Compound & Space group & Method & ε′(633 nm) & Dielectric loss factor ε″ at 633 nm wavelength \\
\hline
Au4Ba5Pd & P4/mmm, tetragonal & DFT-r2SCAN & 0.57 & 9.7 \\
filled skutterudite Fe4P12Yb & - & DFT-r2SCAN & 21 & 8.0 \\
Hf2MoB2 & P4/mbm & DFT-r2SCAN & -0.89 & 14 \\
PtSr4Zn3 & Pmm2, orthorhombic & DFT-r2SCAN & -7.5 & 8.9 \\
Mg2PdRh2Zn5 & P4/mbm, tetragonal & DFT-r2SCAN & -5.4 & 14 \\
BaCaGe2Ni3 & Pmma, orthorhombic & DFT-r2SCAN & -1.9 & 12 \\
InIr8 & I4/mmm, tetragonal & DFT-r2SCAN & -15 & 36 \\
Au7Ba2Sn & P-4m2, tetragonal & DFT-r2SCAN & -7.3 & 13 \\
AlPt2SrZn & I-4m2, tetragonal & DFT-r2SCAN & -9.0 & 16 \\
NiIn3Sn & C2/m & DFT-r2SCAN & -19 & 28 \\
Al2Cu5Pt & Pbam, orthorhombic & DFT-r2SCAN & -8.1 & 8.6 \\
CuIn2LaPd4 & R-3m, rhombohedral & DFT-r2SCAN & -6.9 & 10 \\
Co8Ga & I4/mmm, tetragonal & DFT-r2SCAN & -12 & 22 \\
AsGaPd2Sr & P4/nmm, tetragonal & DFT-r2SCAN & -8.0 & 7.2 \\
HfMoN & P4/nmm, tetragonal & DFT-r2SCAN & 3.1 & 15 \\
Ca2Cu4GeSn3 & P-4m2, tetragonal & DFT-r2SCAN & -7.7 & 7.7 \\
La4PdPTe2 & P2/m & r²SCAN+rVV10 & 7.6 & 4.6 \\
Bi2Nb3S6 & P63/mcm, hexagonal & DFT-r2SCAN & 9.0 & 11 \\
Y6Rh2AuTe3 & C2/m & r²SCAN+rVV10 & 4.7 & 5.1 \\
IrPt2Ga8 & C2/m & DFT-r2SCAN & 1.8 & 19 \\
Cr2ErSi2 & I4/mmm, tetragonal & DFT-r2SCAN & 11 & 28 \\
In6Mg10Zn & P-31m, trigonal & DFT-r2SCAN & -30 & 19 \\
Ag2Au3In2 & C2/m, monoclinic & DFT-r2SCAN & -24 & 17 \\
Zr2GaAl2 & Fdd2 & DFT-r2SCAN & 4.2 & 21 \\
MoNbRh6 & P4/mmm, tetragonal & DFT-r2SCAN & 2.8 & 55 \\
ZrPd12In3 & P4/mmm & DFT-r2SCAN & -4.0 & 38 \\
SrIr2SiAs & I4mm & DFT-r2SCAN & 5.2 & 17 \\
Pd5AgBi2 & I4/mmm & DFT-r2SCAN & -6.2 & 25 \\
BaFP & Cmcm, orthorhombic & DFT-r2SCAN & 0.94 & 0.38 \\
Ti4ZnAl5 & P4/m & DFT-r2SCAN & -0.59 & 19 \\
CuPt3Sn4Y2 & P-4m2, tetragonal & DFT-r2SCAN & 1.6 & 14 \\
AuIr2Zn8 & Cmmm, orthorhombic & DFT-r2SCAN & -8.0 & 17 \\